Simulation summary

[GGA-PBEsol] TiSi2C3 (P3m1), +0.75% biaxial strain in the (0001) plane: lattice constant a = 3.167 Å, lattice constant c = 7.836 Å, density = 3.417 g/cm³, mean distance to the nearest neighbour = 1.918 Å, shortest distance from Ti to its first shell of neighbours = 1.989 Å, longest distance from Ti to its first shell of neighbours = 2.068 Å